Zn2Cu3Sr3 (space group Cmcm, orthorhombic) by DFT (r2SCAN) → energy above the convex hull 50 meV atom⁻¹, cohesive energy per atom 2.60 eV atom⁻¹, DOS(EF) 0.56 per eV per atom, unrenormalised electronic heat capacity coefficient 10.48 mJ/(mol K²), mass per unit volume 4.88 g/cc
MoTa4Se9S (space group R3m, rhombohedral) by r²SCAN+rVV10 → energy above the convex hull 12 meV atom⁻¹, cohesive energy per atom 5.37 eV atom⁻¹, DOS(EF) 0.40 per eV per atom, unrenormalised electronic heat capacity coefficient 14.1 mJ/(mol K²), mass per unit volume 7.98 g/cc, spin-orbit-corrected formation energy per atom -0.918 eV atom⁻¹
SnLa2 (space group Pnma, orthorhombic) by DFT (r2SCAN) → energy above the convex hull 1 meV atom⁻¹, cohesive energy per atom 4.45 eV atom⁻¹, DOS(EF) 0.74 per eV per atom, unrenormalised electronic heat capacity coefficient 5.25 mJ/(mol K²), mass per unit volume 6.73 g/cc, spin-orbit-corrected formation energy per atom -0.740 eV atom⁻¹
VNiRuGa (space group F-43m) by DFT (r2SCAN) → energy above the convex hull 52 meV atom⁻¹, cohesive energy per atom 5.00 eV atom⁻¹, DOS(EF) 0.16 per eV per atom, unrenormalised electronic heat capacity coefficient 1.48 mJ/(mol K²), mass per unit volume 9.08 g/cc
In2NiDy (space group Cmcm, orthorhombic) by DFT (r2SCAN) → energy above the convex hull 0.0 meV atom⁻¹, DOS(EF) 0.42 per eV per atom, unrenormalised electronic heat capacity coefficient 3.92 mJ/(mol K²), mass per unit volume 9.16 g/cc
In4AuPd3Ba2 (space group P-4m2, tetragonal) by DFT (r2SCAN) → energy above the convex hull 22 meV atom⁻¹, cohesive energy per atom 3.61 eV atom⁻¹, DOS(EF) 0.53 per eV per atom, unrenormalised electronic heat capacity coefficient 12.6 mJ/(mol K²), mass per unit volume 8.25 g/cc, spin-orbit-corrected formation energy per atom -0.668 eV atom⁻¹
Al5Y4Ba (space group P4/mmm, tetragonal) by DFT (r2SCAN) → energy above the convex hull 105 meV atom⁻¹, cohesive energy per atom 4.00 eV atom⁻¹, DOS(EF) 0.45 per eV per atom, unrenormalised electronic heat capacity coefficient 10.6 mJ/(mol K²), mass per unit volume 4.10 g/cc
RhNi3 (space group C2/m, monoclinic) by DFT (r2SCAN) → energy above the convex hull 17 meV atom⁻¹, cohesive energy per atom 4.83 eV atom⁻¹, DOS(EF) 1.02 per eV per atom, unrenormalised electronic heat capacity coefficient 9.56 mJ/(mol K²), mass per unit volume 10.04 g/cc
ZnNi8P2 (space group P-1, triclinic) by DFT (r2SCAN) → energy above the convex hull 53 meV atom⁻¹, cohesive energy per atom 4.46 eV atom⁻¹, DOS(EF) 0.63 per eV per atom, unrenormalised electronic heat capacity coefficient 16.3 mJ/(mol K²), mass per unit volume 8.25 g/cc
Ga4Ag4Ca3 (space group Immm, orthorhombic) by DFT (r2SCAN) → energy above the convex hull 53 meV atom⁻¹, cohesive energy per atom 3.01 eV atom⁻¹, DOS(EF) 0.44 per eV per atom, unrenormalised electronic heat capacity coefficient 11.4 mJ/(mol K²), mass per unit volume 5.85 g/cc
In2Sr5 (space group Ibam, orthorhombic) by DFT (r2SCAN) → energy above the convex hull 15 meV atom⁻¹, cohesive energy per atom 2.34 eV atom⁻¹, DOS(EF) 0.20 per eV per atom, unrenormalised electronic heat capacity coefficient 3.36 mJ/(mol K²), mass per unit volume 3.92 g/cc
PtNbGe (space group P-62m, hexagonal) by DFT (r2SCAN) → energy above the convex hull 41 meV atom⁻¹, cohesive energy per atom 5.87 eV atom⁻¹, DOS(EF) 0.31 per eV per atom, unrenormalised electronic heat capacity coefficient 2.22 mJ/(mol K²), mass per unit volume 12.39 g/cc, spin-orbit-corrected formation energy per atom -0.530 eV atom⁻¹
TiScS3 (space group C2/m, monoclinic) by DFT (r2SCAN) → energy above the convex hull 70 meV atom⁻¹, cohesive energy per atom 5.36 eV atom⁻¹, DOS(EF) 0.27 per eV per atom, unrenormalised electronic heat capacity coefficient 3.20 mJ/(mol K²), mass per unit volume 3.21 g/cc
GaScY2O (space group P4/mmm, tetragonal) by DFT (r2SCAN) → energy above the convex hull 109 meV atom⁻¹, cohesive energy per atom 5.15 eV atom⁻¹, DOS(EF) 0.69 per eV per atom, unrenormalised electronic heat capacity coefficient 8.15 mJ/(mol K²), mass per unit volume 5.32 g/cc
Zn5Au4Ti (space group P4/mmm, tetragonal) by DFT (r2SCAN) → energy above the convex hull 52 meV atom⁻¹, cohesive energy per atom 2.80 eV atom⁻¹, DOS(EF) 0.28 per eV per atom, unrenormalised electronic heat capacity coefficient 6.5 mJ/(mol K²), mass per unit volume 12.36 g/cc, spin-orbit-corrected formation energy per atom -0.232 eV atom⁻¹
Ca3CuZn3 (space group C2/m) by DFT (r2SCAN) → energy above the convex hull 11 meV atom⁻¹, cohesive energy per atom 2.31 eV atom⁻¹, DOS(EF) 0.64 per eV per atom, unrenormalised electronic heat capacity coefficient 10.57 mJ/(mol K²), mass per unit volume 3.88 g/cc
Al3PtTi2 (space group Cmmm, orthorhombic) by DFT (r2SCAN) → energy above the convex hull 41 meV atom⁻¹, cohesive energy per atom 5.02 eV atom⁻¹, DOS(EF) 0.34 per eV per atom, unrenormalised electronic heat capacity coefficient 4.80 mJ/(mol K²), mass per unit volume 6.69 g/cc, spin-orbit-corrected formation energy per atom -0.716 eV atom⁻¹
Ba3TaAs4 (space group Pnma) by r²SCAN+rVV10 → energy above the convex hull 15 meV atom⁻¹, cohesive energy per atom 4.55 eV atom⁻¹, DOS(EF) 0.13 per eV per atom, unrenormalised electronic heat capacity coefficient 2.48 mJ/(mol K²), mass per unit volume 5.94 g/cc, spin-orbit-corrected formation energy per atom -1.142 eV atom⁻¹
Zn10CaSr (space group Pmmm, orthorhombic) by DFT (r2SCAN) → energy above the convex hull 12 meV atom⁻¹, cohesive energy per atom 1.80 eV atom⁻¹, DOS(EF) 0.32 per eV per atom, unrenormalised electronic heat capacity coefficient 9.0 mJ/(mol K²), mass per unit volume 6.14 g/cc
Ag5Au6Ga (space group Immm) by DFT (r2SCAN) → energy above the convex hull 24 meV atom⁻¹, cohesive energy per atom 3.22 eV atom⁻¹, DOS(EF) 0.28 per eV per atom, unrenormalised electronic heat capacity coefficient 7.9 mJ/(mol K²), mass per unit volume 14.36 g/cc, spin-orbit-corrected formation energy per atom -0.076 eV atom⁻¹
CuPt3Ba2Sb4 (space group P-4m2, tetragonal) by DFT (r2SCAN) → energy above the convex hull 8 meV atom⁻¹, cohesive energy per atom 4.34 eV atom⁻¹, DOS(EF) 0.48 per eV per atom, unrenormalised electronic heat capacity coefficient 11.2 mJ/(mol K²), mass per unit volume 9.67 g/cc, spin-orbit-corrected formation energy per atom -0.801 eV atom⁻¹
Ca3La3YS8 (space group R-3m) by r²SCAN+rVV10 → energy above the convex hull 72 meV atom⁻¹, cohesive energy per atom 5.64 eV atom⁻¹, DOS(EF) 0.29 per eV per atom, unrenormalised electronic heat capacity coefficient 10.2 mJ/(mol K²), mass per unit volume 3.86 g/cc
Ga4Pt5Y2 (space group Fmmm, orthorhombic) by DFT (r2SCAN) → energy above the convex hull 110 meV atom⁻¹, cohesive energy per atom 5.29 eV atom⁻¹, DOS(EF) 0.39 per eV per atom, unrenormalised electronic heat capacity coefficient 10.2 mJ/(mol K²), mass per unit volume 11.73 g/cc, spin-orbit-corrected formation energy per atom -0.908 eV atom⁻¹
PaU2PuAs4 (space group P2/m) by DFT (r2SCAN) → energy above the convex hull 11 meV atom⁻¹, cohesive energy per atom 5.26 eV atom⁻¹, DOS(EF) 0.76 per eV per atom, unrenormalised electronic heat capacity coefficient 14.24 mJ/(mol K²), mass per unit volume 10.27 g/cc, spin-orbit-corrected formation energy per atom -1.273 eV atom⁻¹